{"compound": "Sc2CrRh5B2", "space_group": "P4/mbm", "method": "DFT (r2SCAN)", "mean Bader charge (Sc) [e]": 1.65, "mean Bader charge (Cr) [e]": 0.82, "mean Bader charge (Rh) [e]": -0.79, "mean Bader charge (B) [e]": -0.09}